r2SCAN+rVV10 run on SrRhSb [P2_1/c, no. 14], (0 0 1) surface plane, terminated by Sb over Sr finished: surface energy γ = 1.20 J/m2
r2SCAN run on Ni6Si2P [P-62m, no. 189] finished: enthalpy of formation = -0.53 eV per atom
r2SCAN run on LaB12H12 [P31c, no. 159] finished: lanthanum 5d occupation number per atom = 1.4, La 5d-band center vs. VBM (occupied states) = -5.45 eV, lanthanum 4f occupation number per atom = 0.4, La 4f-band center vs. VBM (occupied states) = -1.11 eV, boron 2p occupation number per atom = 2.3, B 2p-band center vs. VBM (occupied states) = -7.69 eV
r2SCAN+rVV10 run on Fd-3m YPt2(111) on P63/mmc InSe(0001) (remark: this method failed a lab check: work of separation) finished: work of separation per unit area = 1.48 J/m2
r2SCAN+rVV10 with HSE06 band edges run on tetragonal Cu2CdSnS4 (001)/anti-PbCl2-type Cs2S (001) finished: valence band lineup (Cu2CdSnS4 measured from Cs2S) = 0.15 eV, conduction band lineup (Cu2CdSnS4 measured from Cs2S) = -1.99 eV
r2SCAN run on SrCu2F11 [I4/mcm, no. 140] finished: theoretical direct band gap = 1.01 eV
r2SCAN run on PuRhAsH [P4/nmm, no. 129] finished: volume = 15.2 Å^3/atom
PBEsol+DMFT run on RuPt2AgIr4 [R-3m, no. 166], on the lattice of RuPt2AgCu4 finished: theoretical bandgap energy = 0.00 eV
r2SCAN run on TiGe2O6 [C2/c, no. 15] finished: C44 = 50.7 GPa, C55 = 57.9 GPa, C66 = 65.4 GPa, C15 = 13.4 GPa, C25 = -4.1 GPa, C35 = -1.6 GPa
r2SCAN+SOC run on K2Ge(OH)6 [R-3, no. 148] finished: SOC-induced valence-band spin splitting = 0.00 meV, spin-splitting parameter α of the valence band = 0.00 eV Å, spin-splitting energy ΔE (CB) = 0.00 meV, spin-splitting coefficient α_CB = 0.00 eV Å
r2SCAN+rVV10 run on Ba2TeI2 [R-3m, no. 166] (remark: without LO-TO splitting) finished: top zone-centre optical mode = 121 cm⁻¹
strained cells' stresses (r2SCAN) run on Sc4Al4O11 [P1, no. 1] finished: longitudinal modulus M passed to AMSET = 370 GPa
PBEsol+DMFT run on orthorhombic FeSe2, at 8 GPa finished: max. long-lived d moment (PM state) = 0.000 μB, largest instantaneous d-shell magnetic moment = 1.474 μB
r2SCAN run on Pt3In2Bi [Cmcm, no. 63] finished: C44 = 58.7 GPa, C55 = 55.1 GPa, C66 = 16.5 GPa
r2SCAN run on TiTaFe2Ir2Al2 [P-4m2, no. 115] finished: modulus of elasticity in shear = 99.9 GPa, Young's modulus E = 259 GPa, Poisson's ratio = 0.30, mass per unit volume = 11.7 g/cc, bulk modulus = 212 GPa, A_U = 1.2
r2SCAN-L run on In4Cu4BiSb3 [P-43m, no. 215] (remark: doubtful) finished: density of electronic states g(E) within roughly 0.4 eV on either side of the Fermi level = 0.494 states/eV per atom
r2SCAN with HSE06 band edges run on Ca4AsPO [I4mm, no. 107], F_O, in the growth that favours it most finished: E_f(q = +1, E_F = E_VBM) = -1.22 eV, E_f(q = 0, E_F = E_VBM) = 0.80 eV
r2SCAN run on Ta14N14H [P-6] finished: mass per unit volume = 14.52 g/cc, crystal binding energy relative to isolated atoms = 7.47 eV per atom, Fermi-level density of states = 0.431 per eV per atom
r2SCAN+rVV10 run on vertical CdCl2/SnSe2 heterostructure of monolayers finished: binding energy per unit area = 10.1 meV/Å^2, interface spacing = 3.44 angstrom, interface dipole Δ = -0.0575 eV
r2SCAN run on PdAu5Zn6 [Cmmm] finished: ρλ figure of merit along the worst transport axis = 9.68 ×10⁻¹⁶ Ω m²
r2SCAN+rVV10 run on Li2CaPbBr6 [R3, no. 146] finished: electron mass m* in the basal (ab) plane = 1.0 m0, m_e* along c = 1.5 m0
r2SCAN run on Sr6Pt(CN2)2N3 [P2_12_12, no. 18], (1 1 0) surface plane, terminated by 2 Sr over N, C, Sr, N, 2 N, N, Sr, C, N, 2 Sr, Sr, N, Sr, N and 2 N, from the bulk band edges finished: CBM depth below vacuum = 2.34 eV
r2SCAN+rVV10 run on RbGdHgSe3 [Cmcm] finished: electron effective mass along a = 0.23 m0, m_e* along c = 0.25 m0, electron effective mass along b = 0.41 m0
r2SCAN run on Sr4RuO6 [R-3c, no. 167] finished: Pugh's ductility index (B/G) = 1.90, P-wave velocity V_P = 5.68 km s⁻¹, shear sound velocity = 3.16 km s⁻¹, Debye-averaged speed of sound = 3.52 km s⁻¹, Debye temperature θ_D = 427 K, minimal lattice thermal conductivity (k_min) = 1.1 W m⁻¹ K⁻¹
HSE06 run on Ta4NbW [C2/m, no. 12], +0.8% biaxial strain in the (010) plane finished: theoretical bandgap energy = 0.00 eV
r2SCAN run on TmCuAs2 [P4/nmm, no. 129] finished: enthalpy of formation = -0.91 eV per atom
HSE06 run on KCuSbBr6 [C2] finished: largest unsigned sphere-projected magnetic moment among copper sites = 0.59 μB
LDA run on HfTa [Pm-3m, no. 221], -2.25% biaxial strain in the (001) plane, other dimensions held finished: theoretical bandgap energy = 0.00 eV
r2SCAN+rVV10 run on SrSn4Se5 [Immm, no. 71] finished: CBM effective mass = 0.18 m0
PBEsol run on L12 MnPd3 [Pm-3m] finished: magnetic moment = 1.12 μB/atom
r2SCAN run on Nb3V2W3 [Immm, no. 71] finished: C44 = 93.8 GPa, C55 = 68.8 GPa, C66 = 60.7 GPa
r2SCAN run on Hf2TaN3 [Immm, no. 71] finished: softest optical mode frequency at q = 0 (negative if unstable) = 67.72 cm⁻¹